First-principles data

## NaNbS2 (P63/mmc)
PBE results
unit-cell volume (8 atoms): 144.2 Å³
volume per atom: 18.03 Å³

## Rh (metallic rhodium) (I4/mmm)
PET-OMat-S (machine-learned potential) results
unit-cell volume (2 atoms): 28.83 Å³
volume per atom: 14.41 Å³

## La5Pt2As (I4/mcm)
r²SCAN results
unit-cell volume (32 atoms): 901.4 Å³
volume per atom: 28.17 Å³

## Mg2Pt2In (P-3m1)
r²SCAN results
unit-cell volume (Z = 1): 95.70 Å³

## Sr2PtH4 (I4/mmm)
PET-OMat-S (machine-learned potential) results
unit-cell volume (Z = 2): 208.6 Å³

## V2CrAl (P42/mmc)
PBEsol results
unit-cell volume: 102.4 Å³
number of atoms in the cell: 8
volume per atom: 12.80 Å³

## KCdP (P4/nmm)
TM results
unit-cell volume: 149.6 Å³
number of atoms in the cell: 6

## CuAgP4 (Pc)
r²SCAN results
unit-cell volume: 211.8 Å³
number of atoms in the cell: 12
volume per atom: 17.65 Å³

## Cr3O8 (P-3)
r2SCAN+U results
unit-cell volume (Z = 1): 152.7 Å³

## Ti3Zn2Ga (P4/mmm)
LDA results
unit-cell volume: 86.32 Å³
number of formula units Z: 1

## GaAl7As8 (P3m1)
r2SCAN+rVV10 results
unit-cell volume (16 atoms): 363.3 Å³
volume per atom: 22.70 Å³

## HfOS (hafnium oxysulfide) (R-3m)
r²SCAN results
unit-cell volume (hexagonal axes): 306.7 Å³
number of atoms in the cell: 18

## Al8N3As4Sb (P3m1)
r²SCAN results
unit-cell volume (16 atoms): 293.6 Å³

## AuPb2Ge2 (Aea2)
SevenNet-0 (machine-learned potential) results
unit-cell volume: 497.3 Å³
number of formula units Z: 4
volume per atom: 24.86 Å³

## V2GaC (P63/mmc)
r2SCAN+SOC results
unit-cell volume: 94.23 Å³
number of atoms in the cell: 8
volume per atom: 11.78 Å³

## LiMgSb (P42/mmc)
r²SCAN results
unit-cell volume (Z = 2): 145.1 Å³
volume per atom: 24.18 Å³